Computed values

| compound | space group | method | result |
|---|---|---|---|
| Cd3Te4Zn | Cm | MACE-MPA-0+D3(BJ) (machine-learned potential) | volume of the unit cell (16 atoms) 534.5 Å³ |
| BaGa4O7 | Pmn2_1 | DFT-r2SCAN | volume of the unit cell (24 atoms) 343.1 Å³; volume per atom 14.30 Å³ |